Calculated properties

Pt2Ga3 deposited on GaN(000-1)
functional: r2SCAN
interfacial energy per unit area (γ_int): 1.46 J m⁻²

FeCo2Si deposited on 6H-SiC(0001)
functional: r2SCAN
interfacial energy per unit area (γ_int): 3.42 J m⁻²